Calculated properties

## CrAl6 (Cmcm), wavelength: 633, thickness: 10
DFT-r2SCAN results
yellowness b*: -2
chroma C*: 2
share of sunlight that a flat surface absorbs: 38 %
transmittance of daylight through a film 10 nm thick: 10 %
width of the hyperbolic range of photon energy: 0.00 eV
contrast of the reflectance between polarisations at 633 nm: 9 points

## Zr2CN (Fd-3m), wavelength: 633, thickness: 10
DFT-PBEsol results
yellowness b*: -16
chroma C*: 19
share of sunlight that a flat surface absorbs: 43 %
transmittance of daylight through a film 10 nm thick: 67 %
width of the hyperbolic range of photon energy: 0.00 eV
contrast of the reflectance between polarisations at 633 nm: 0 points